First-principles data

According to r2SCAN, Ca(BH4)2 [P-4m2] has a volume of the unit cell of 99.11 Å³ and a number of atoms in the cell of 11. According to r2SCAN, TaNb12Pt3 [Pmmm] has a volume of the conventional unit cell of 281.1 Å³, a number of atoms in the cell of 16 and a volume per atom of 17.57 Å³. At the r2SCAN level, cubic YOH [F-43m] shows a unit cell volume (12 atoms) of 146.9 Å³. At the MACE-MPA-0+D3(BJ) (machine-learned potential) level, anticotunnite sodium sulphide shows a unit cell volume of 244.7 Å³ and a number of atoms in the cell of 12. At the MACE-MPA-0 (machine-learned potential) level, Ti2SnO6 [C222] shows a cell volume V (Z = 2) of 385.7 Å³. At the r²SCAN+rVV10 level, NaTlCdCl4 [P2_1/m] shows a cell volume V (Z = 2) of 388.4 Å³. According to HSE06, zinc oxide (ZnO) [Pbca] has a unit cell volume of 200.2 Å³ and a number of atoms in the cell of 16. At the r2SCAN level, Nb5Se2S2 [C2/m] shows a unit cell volume (Z = 2) of 324.7 Å³. According to PBE+U, Pb2HfTiO6 [R3m] has a volume of the conventional unit cell (hexagonal axes) of 410.6 Å³ and a number of atoms in the cell of 30. At the r²SCAN+SOC level, Ti2TaAl3 [Cmmm] shows a unit cell volume (Z = 2) of 193.8 Å³. According to PBEsol, Ba2MgSO6 [Fm-3m] has a cell volume of 469.1 Å³, a number of formula units Z of 4 and a volume per atom of 11.73 Å³. At the r2SCAN level, EuIn2 [P6_3/mmc] shows a cell volume of 169.0 Å³, a number of formula units Z of 2 and a volume per atom of 28.16 Å³. At the PET-OMat-S (machine-learned potential) level, HfTi2Zn3 [P-3m1] shows a cell volume of 98.56 Å³ and a number of formula units Z of 1. At the r2SCAN level, TiAuAl [F-43m] shows a unit cell volume (12 atoms) of 223.4 Å³. According to r²SCANh, LuPd3 [Pm-3m] has a cell volume (Z = 1) of 66.20 Å³. At the HSEsol level, Rh4NiPtAl6 [I4/mmm] shows a cell volume V of 309.0 Å³ and a number of formula units Z of 2. At the r²SCAN+SOC level, Ir2CdGa [Cmmm] shows a cell volume V (8 atoms) of 121.5 Å³ and a volume per atom of 15.18 Å³. According to PBE, ordered ZnSe0.25S0.75 [Cm] has a cell volume (16 atoms) of 335.0 Å³ and a volume per atom of 20.94 Å³. At the PBEsol level, Mn2IrCo2PtAl2 [Imma] shows a unit cell volume of 405.7 Å³ and a number of formula units Z of 4. According to PBE, V3Fe3B2C [P-62m] has a unit-cell volume (9 atoms) of 84.42 Å³ and a volume per atom of 9.380 Å³. According to PET-MAD-S 1.6 (machine-learned potential), AgHg2InTe3Se [Cm] has a unit cell volume of 531.4 Å³ and a number of formula units Z of 2. According to PBEsol, Nb3Co3Ge2Si [P-62m] has a unit-cell volume (9 atoms) of 122.0 Å³ and a volume per atom of 13.55 Å³. According to mBEEF, Sr2Pb4Te5S [C2/m] has a volume of the conventional unit cell of 826.7 Å³ and a number of formula units Z of 2. At the PET-MAD-S 1.6+D3(BJ) (machine-learned potential) level, In4AsPBi2 [I-4] shows a unit cell volume of 505.3 Å³, a number of atoms in the cell of 16 and a volume per atom of 31.58 Å³.